crystal & theory & remark & result \\
\hline
W(110) deposited on HfSiO$_{4}$(101) (zircon structure) & r2SCAN+rVV10 with HSE06 band edges & - & n-type Schottky barrier height 2.94 eV \\
hexagonal CuI(11-20) contacted by face-centered cubic Al(111) & r2SCAN+rVV10 with HSE06 band edges & this method failed a lab check: a barrier's change between two metals on one substrate & n-type Schottky barrier height 1.58 eV; p-type Schottky barrier height 1.01 eV \\
rhombohedral MoS$_{2}$(0001) contacted by trigonal SiTe$_{2}$(0001) & r2SCAN+rVV10 with HSE06 band edges & this method failed a lab check: a barrier's change between two metals on one substrate & n-type Schottky barrier height 0.609 eV; p-type Schottky barrier height 0.802 eV \\
orthorhombic YF$_{3}$(010) contacted by P-Ti$_{3}$AlC(100) & r2SCAN+rVV10 with HSE06 band edges & this method failed a lab check: a barrier's change between two metals on one substrate & n-type Schottky barrier height 2.68 eV; p-type Schottky barrier height 7.63 eV \\